compound & space group & method & remark & result \\
\hline
Al2B2P2O11 & Cm & GGA-PBE & - & total spin moment 0.00 μB per formula unit \\
CoPtAl2 & P21 & rVV10 & another spin order may be lower & net magnetic moment 0.78 μB/formula unit \\
Ga1 Mn8 Ti3 & Cm & r²SCAN & - & total magnetic moment per formula unit 0.00 μB \\
Hf1 Zn2 & P6$_{3}$/mmc & r²SCAN & - & magnetic moment 0.00 μB/formula unit \\